- C<sub>2</sub>NbTi (space group #166), spin-orbit: if heavy: anisotropic Eliashberg theory in r²SCAN superconducting temperature by anisotropic Eliashberg theory in r2SCAN, with any correction for spin-orbit coupling 5.4 K
- C<sub>12</sub>LiNa (space group #187), spin-orbit: if heavy: anisotropic Eliashberg theory in r²SCAN superconducting temperature by anisotropic Eliashberg theory in r2SCAN, with any correction for spin-orbit coupling 1.2 K
- RhScSi<sub>2</sub> (space group #62): anisotropic Eliashberg theory in r²SCAN superconducting temperature by anisotropic Eliashberg theory in r2SCAN, with any correction for spin-orbit coupling 0.0 K